Calculated properties

revTPSS predicts that a neutral Ag vacancy (site 1 of 2) in MgAg2MnO4 in P2/m (32-atom cell) has a M_tot per cell of 11 μ_B and a largest single-site spin moment (m_max) of 2.796 μ_B.
r²SCAN predicts that a neutral Al vacancy (site 2 of 3) in GaAl3N4 in Cc (32-atom cell) (remark: doubtful) has a M_tot per cell of 3 μ_B.